Calculated properties

With r2SCAN+rVV10, we obtain for non-crystalline Se61Sb32Ge7 (remark: a learned potential made the glass) a harmonic heat capacity (100 K) of 0.202 J/(g K), a harmonic heat capacity (150 K) of 0.234 J/(g K), a harmonic heat capacity (200 K) of 0.248 J/(g K), a harmonic heat capacity (250 K) of 0.256 J/(g K), a harmonic heat capacity (300 K) of 0.260 J/(g K) and a harmonic heat capacity (400 K) of 0.264 J/(g K).
Calculations on non-crystalline H31N39Si30 (2.412 g/cc) with r2SCAN+rVV10 (remark: a learned potential made the glass) yield a harmonic heat capacity (100 K) of 0.221 J/(g K), a harmonic heat capacity (150 K) of 0.395 J/(g K), a harmonic heat capacity (200 K) of 0.560 J/(g K), a harmonic heat capacity (250 K) of 0.710 J/(g K), a harmonic heat capacity (300 K) of 0.841 J/(g K) and a harmonic heat capacity (400 K) of 1.05 J/(g K).
With r2SCAN+rVV10, we obtain for non-crystalline Al2O3-La2O3-HfO2 (molar ratio 70.1:16.8:13.1) (remark: a learned potential made the glass) a harmonic heat capacity (100 K) of 0.182 J/(g K), a harmonic heat capacity (150 K) of 0.294 J/(g K), a harmonic heat capacity (200 K) of 0.390 J/(g K), a harmonic heat capacity (250 K) of 0.468 J/(g K), a harmonic heat capacity (300 K) of 0.527 J/(g K) and a harmonic heat capacity (400 K) of 0.608 J/(g K).